DFT results

Compound; Space group; Case; Functional; Remark; Effective mass of electrons [mₑ]; experiment
orthorhombic SrZn2O3; Immm, orthorhombic; -; r2SCAN; -; 0.31; -
3R-AgInO2; -; -; PBE; doubtful: the gap is so narrow that the bands may be inverted; 0.27; -
orthorhombic BaSrZr2O6; Pmm2, orthorhombic; -; LAK; -; 0.54; -
rock-salt MgO; -; -3.6% biaxial strain in the (111) plane; LAK; -; 0.39; -
In3AsSe3; Pmm2; -; r2SCAN+rVV10; -; 0.12; -
rhombohedral ZnGeN2; R-3m, rhombohedral; -; PBE+rVV10L+U; -; 0.35; -
B3 ZnO; -; at 12 GPa; PBE; -; 0.15; ZnO (phase not stated) at ambient pressure: electron mass 0.24 m_e (single crystal, bare mass, above LO phonon frequency, Faraday effect)
zinc-blende BeTe; -; +2% uniaxial strain along [111]; mBJ; -; 0.41; -
rock-salt SrO; Fm-3m; +2.25% biaxial strain in the (001) plane; PBEsol; -; 0.51; unstrained SrO (Fm-3m): electron mass 0.77 m_e (polaron, Hall mobility)
Tl2FeIF4; P4/mmm; -; r2SCAN; or more; 50.00; -
3C-SiC; F-43m; +1% biaxial strain in the (001) plane, other dimensions held; PBE+D3(BJ); doubtful: the result may have an error that comes from the set-up or the analysis; 0.29; unstrained SiC (zincblende, F-43m): electron mass 0.31 m_e
CsBrF; I4/mmm; +0.75% biaxial strain in the (001) plane; PBEsol; -; 1.32; -
wulfenite (PbMoO4); I41/a, tetragonal; -; LDA; -; 0.88; -
rhombohedral MgCd2Zn2S5; R3m, rhombohedral; -; optB88-vdW; -; 0.16; -
2H-SiGe; -; -; GLLB-SC; -; 0.28; -
trigonal InGa3Se2S2; P3m1, trigonal; -; revTPSS; -; 0.15; -
monoclinic Hg4SiS6; Cc, monoclinic; -; r2SCAN; -; 0.15; -
fluorite-type SrF2; -; -1.5% biaxial strain in the (110) plane; vdW-DF-cx; -; 0.50; -
tetragonal BeZnS2; P-4m2, tetragonal; -0.5% uniaxial strain along [100]; r2SCAN; -; 0.41; -
orthorhombic NaAgSe; Pca21, orthorhombic; -; r2SCAN; -; 0.21; -
cubic LiMgAs; F-43m, cubic; at 5 GPa; LDA+SOC; -; 0.29; -
LuYO2F2; R3m; -; PBEsol; -; 1.37; -
cubic Cu2O; Pn-3m, cubic; -; RPBE; -; 0.94; electron mass 0.99 m_e (cuprite, polaron mass, before polaron correction)
hexagonal BN; P-6m2, hexagonal; -3% biaxial strain in the (0001) plane; r2SCAN; -; 0.72; -